## Rb3MgH5 in I4/mcm
hybrid DFT (HSE06) results
calculated largest E<sub>g</sub> near the Fermi energy: 4.045 eV
calculated ε(lowest unoccupied) − ε(highest occupied): 4.045 eV

## MgZn<sub>4</sub>S<sub>4</sub>Se in Imm2, #44, aluminum replacing magnesium, on 1 of 5 sublattice sites
hybrid DFT (HSE06) results
calculated largest E<sub>g</sub> near the Fermi energy: 2.887 eV
calculated ε(lowest unoccupied) − ε(highest occupied): 0.000 eV